First-principles data

compound; space group; case; theory; remark; result
V5GeSi2; I4/mcm, #140; (111) face; r2SCAN; -; work function Φ 4.20 eV
Nb2Ti4Cu3; P-3m1, #164; -; SevenNet-l3i5 (machine-learned potential); -; lowest Γ-point phonon frequency excluding acoustic modes (imaginary reported as negative) 47.88 cm-1
Na2NiCrF7; Imma, #74; -1% biaxial strain parallel to (001); r2SCAN; doubtful; hole effective mass (harmonic mean over directions) 6.899 m_0
Rb2NaScBr6; Fm-3m; -; r2SCAN+rVV10; -; V/N 32.2 A^3/atom
ordered Sr0.8Ca0.2O; I4/m, #87; Cr replacing Ca (Cr_{Ca}); r2SCAN with HSE06 band edges; further charges may be stable; "ZPL energy for electron capture by the +2 charge state 3.17 eV; E_rel (e⁻ capture at q = +2) 1.50 eV; average vibrational quantum for electron capture by a centre of charge +2 65 meV; Huang–Rhys factor (lower bound) for electron capture in the +2 charge state 23.1; classical barrier for electron capture by multiphonon emission at a center of charge +2 0.46 eV; luminescence band maximum for radiative capture of an electron by the defect with charge +2 1.67 eV"
MnFePdGa; F-43m, #216; -; TM; -; "near-Fermi-level density of states (DOS, window half-width ≈ 0.2 eV) 0.590 states/eV per atom; average Fermi velocity 1.945 10⁵ m/s; electron spin polarization in an energy window around EF 67.47 %; largest local spin magnetic moment μ_spin 3.118 μB"
Th2AmAs3; Immm; -; r2SCAN+rVV10; -; "n(As 4s) per atom summed over filled states 1.4; centroid of the occupied As 4s PDOS (EF = 0) -10.78 eV; n(As 4p) per atom summed over filled states 3.6; centroid of the occupied As 4p PDOS (EF = 0) -2.88 eV"
PmRhTeO6; P-31c, #163; -; r2SCAN shifted to the HSE06 gap; 4f levels left out; "absorption threshold for vertical transitions at α = 1 μm⁻¹ 4.18 eV; theoretical onset energy in excess of the band gap Eg 0.14 eV; absorption threshold for vertical transitions at α = 10 μm⁻¹ 4.40 eV; linear absorption coefficient (direct transitions, 589 nm) 0.00 per μm; limiting efficiency of a 0.5-micrometre-thick solar cell based on the direct absorption spectrum 0.0 %"
Ca4O3F2; C2/m, #12; -; r2SCAN; without LO-TO splitting; highest-frequency Γ mode without LO–TO splitting 475 cm-1
Ba2SeS6; P-1, #2; -; HSE06; -; "theoretical direct gap Eg^dir 2.10 eV; theoretical energy gap including spin-orbit interaction 2.00 eV"
Zn7S3Se4; Imm2; +0.5% biaxial strain in the (001) plane; r2SCAN; -; "lattice constant a 3.942 angstrom; unit-cell edge length b 27.64 angstrom; c-axis length 5.500 angstrom; mass density 4.820 g cm⁻³; mean nearest-neighbour distance 2.382 angstrom; minimum distance from Se to its nearest neighbors 2.431 angstrom"
Hg3ZnSe2Te2; R3m; -; r2SCAN+D4; -; enthalpy of formation -0.28 eV per atom